DFT results

Al-terminated V$_{2}$AlC (0001) covered by TiAl (101) by r²SCAN+rVV10 => work of interfacial separation per unit area 3.11 J/m2, interfacial work of adhesion (bounded above by 2γ of the metal) 3.11 J/m2, θ$_{c}$ 58.6 degrees, vertical distance across the interface 2.35 Å
Nb$_{3}$Ta$_{5}$ [P4/mmm], at the lattice parameters of V$_{3}$Ta$_{5}$ by DFT-PBEsol => reflectance at 589 nm 56.89 %, RI at 589 nm 2.478, RI at 193 nm 1.451, absorption index k at 193 nm 3.633
C13H11Cl2N2Sb [P21/m] by r²SCAN+rVV10 => energy above the convex hull 206 meV/atom, energy of cohesion 4.98 eV per atom, volumetric mass density 1.99 g/cc, formation enthalpy with spin-orbit coupling -0.118 eV per atom
La$_{2}$RhP [Amm2] by DFT-r2SCAN => volume-normalized absorption cross section of a small nanosphere in water (400–700 nm) 14 μm²/μm³, volume-normalized absorption cross section of a small nanosphere in water (700–1350 nm) 5.2 μm²/μm³
IrRh$_{3}$ [Pm$\bar{3}$m] by DFT-HSE06 => E$_{form}$ -0.03 eV per atom
Zr4SiTe2 [I4/mcm] by DFT-r2SCAN => density of electronic states at ε$_{F}$ 0.61 per eV per atom
Sr$_{2}$AgAu$_{3}$ [Cm] by DFT-r2SCAN => density of electronic states at ε$_{F}$ 0.28 per eV per atom
ScHfIn$_{4}$ [F$\bar{4}$3m] by PET-OMAD-S (machine-learned potential) => E$_{form}$ -0.05 eV per atom